Simulation summary

- monoclinic Ca5ZnO6 [P2/m]: DFT (PBE) cell volume V (12 atoms) 161.8 Å³
- hexagonal CaGe3O4 [P-62c]: DFT (r2SCAN) conventional cell volume (16 atoms) 234.2 Å³
- rhombohedral CdHg2Zn2O5 [R3m]: DFT (PBEsol) unit-cell volume (hexagonal axes) 440.4 Å³, number of formula units Z 3
- rhombohedral Sr2AuP [R3m]: PET-OMAD-S (machine-learned potential) cell volume V (hexagonal axes, 12 atoms) 363.6 Å³
- orthorhombic WMnO4 [Cmcm]: DFT (PBEsol) (remark: not the ground state) conventional cell volume (Z = 4) 333.3 Å³
- orthorhombic As2CoAlO6 [Pmm2]: rev-vdW-DF2 cell volume (Z = 1) 115.5 Å³
- tetragonal Ag2MnSbS4 [I-42m]: MACE-MPA-0 (machine-learned potential) unit-cell volume 390.6 Å³, number of atoms in the cell 16
- monoclinic SbSe6IF6 [P2/c]: r²SCAN+rVV10 unit cell volume 639.8 Å³, number of atoms in the cell 28
- Ruddlesden–Popper Sr3V2O7 [I4/mmm]: DFT (PBEsol) volume of the conventional unit cell 289.5 Å³, number of atoms in the cell 24
- tetragonal Nb5VSn2 [P-4m2]: DFT (r2SCAN) volume of the conventional unit cell (8 atoms) 144.9 Å³
- monoclinic rubidium zirconate (Rb2ZrO3) [C2/m]: r²SCAN+rVV10 volume of the unit cell 402.7 Å³, number of atoms in the cell 24
- rhombohedral ordered CdSe0.8Te0.2 [R3m]: DFT (LDA) unit cell volume (hexagonal axes, 30 atoms) 860.8 Å³, volume per atom 28.69 Å³
- triclinic Ba8ZnNi7F32 [P1]: r²SCAN+U unit cell volume (Z = 1) 701.3 Å³, volume per atom 14.61 Å³
- rhombohedral IrCo3GeSi3 [R3]: PET-OMat-S (machine-learned potential) volume of the unit cell (hexagonal axes) 288.1 Å³, number of atoms in the cell 24, volume per atom 12.01 Å³
- orthorhombic Mo3Rh4 [Immm]: DFT (r2SCAN) cell volume 201.6 Å³, number of atoms in the cell 14, volume per atom 14.40 Å³
- CsRbZrF6 [P63mc]: DFT (r2SCAN) unit-cell volume (18 atoms) 347.8 Å³
- MgZrAl [P-62m]: PET-OMat-S (machine-learned potential) cell volume 180.6 Å³, number of formula units Z 3
- Sn4Ge3Si3 [Imm2]: PET-OMAD-S (machine-learned potential) unit cell volume (20 atoms) 525.9 Å³
- monoclinic Cu2CdGeSSe3 [Cm]: DFT (LDA) cell volume V (Z = 2) 346.8 Å³
- BiAuO2 [C2/c]: DFT (r2SCAN) unit-cell volume 343.5 Å³, number of formula units Z 4, volume per atom 21.47 Å³
- triclinic Cu2NbO3 [P-1]: DFT (r2SCAN) volume of the conventional unit cell (Z = 2) 161.0 Å³, volume per atom 13.42 Å³
- monoclinic chromium thiophosphate (CrPS4) [C2/m]: r²SCAN+rVV10 unit cell volume (24 atoms) 486.0 Å³, volume per atom 20.25 Å³
- trigonal Ni2Cu [P-3m1]: EAM (force field) cell volume V (3 atoms) 33.53 Å³
- triclinic AlS2 [P-1]: HSE06+D3 unit cell volume (Z = 2) 140.0 Å³
- Ba2HfNbO5N [P4mm]: hybrid DFT (HSE06) unit cell volume 143.5 Å³, number of formula units Z 1
- trigonal Ge2VAsS5 [P3m1]: rVV10 volume of the unit cell 180.6 Å³, number of atoms in the cell 9
- hexagonal ordered Nb2In0.5Al0.5C [P-6m2]: optB88-vdW unit cell volume 123.6 Å³, number of atoms in the cell 8
- rhombohedral Ni3PoO6 [R3]: r²SCAN+U cell volume (hexagonal axes) 328.2 Å³, number of atoms in the cell 30
- PbHg3SeTe3 [Pmm2]: PET-OMat-S+D3(BJ) (machine-learned potential) cell volume V (Z = 1) 291.9 Å³
- monoclinic Ga2AlP3 [Cc]: GFN1-xTB (tight binding) volume of the unit cell 530.7 Å³, number of formula units Z 4, volume per atom 22.11 Å³
- monoclinic Li2AlCoO4 [P2/m]: N12 unit-cell volume (8 atoms) 62.59 Å³
- orthorhombic ordered ZrS1.5Te0.5 [Pmn2_1]: r²SCAN+rVV10 unit cell volume (12 atoms) 311.3 Å³